crystal & space group & case & theory & remark & result \\
\hline
ThCuPO & P4/nmm, #129 & (100) face, t$_{film}$ = 5.8 Å & r2SCAN & - & mean NN distance 2.284 Å; film thickness (nucleus to nucleus) 4.291 Å; shortest interatomic contact 2.207 Å \\
Zn$_8$Se$_7$S & F-43m, #216 & valence-band holes & HSE06+SOC & - & Seebeck coefficient at 900 K and a carrier concentration of 1e+18 cm⁻³ 665 μV K⁻¹; Seebeck coefficient at 900 K and a carrier concentration of 1e+19 cm⁻³ 467 μV K⁻¹; Seebeck coefficient at 900 K and a carrier concentration of 1e+20 cm⁻³ 275 μV K⁻¹; Seebeck coefficient at 900 K and a carrier concentration of 1e+21 cm⁻³ 117 μV K⁻¹ \\
Fe$_2$Pd$_6$B & Fm-3m, #225 & - & r2SCAN & - & boron electric field gradient (V$_{zz}$) 0.01 ×10²¹ V/m² \\
TbCo3B2 & P6/mmm & (0001) surface, ending in half a plane of Co over TbB2 & r2SCAN & - & vertical relaxation of surface cobalt (negative towards the centre of the slab) -0.43 Å \\
ZrTa$_3$Ni$_2$ & Fmm2, #42 & - & r2SCAN & - & real part of the relative permittivity at 633 nm -6.1; ε$_2$ at 633 nm 27 \\
Na$_3$Ho$_2$SbSe$_6$ & C2/m, #12 & - & r2SCAN+rVV10 & 4f levels left out & E_above_hull 8 meV per atom; ρ 5.51 g/cm^3; DFT+SOC formation energy -1.565 eV/atom \\
Ca3Au4Al7 & C2/m & - & r2SCAN & - & calculated E$_g$^SOC 0.00 eV \\
Y$_6$FeAs$_2$ & P-62m, #189 & - & r2SCAN & doubtful; without LO-TO splitting & top zone-centre optical mode 206 cm^-1 \\
Ca6Au2P & P21/c & - & r2SCAN & - & density of states at the Fermi level 0.43 per eV per atom \\
ZrCoIn & Pmma, #51 & - & r2SCAN+rVV10 & - & modulus of elasticity in shear 62 GPa; Young modulus 158 GPa \\
C$_5$H$_6$Br$_2$N$_2$ & Cmce, #64 & - & HSE06 & - & calculated minimum direct energy gap 3.86 eV; calculated E$_g$^SOC 3.80 eV \\
SnSiGe$_3$O$_9$ & C2, #5 & - & HISS & doubtful & electron band mass 1.58 m0 \\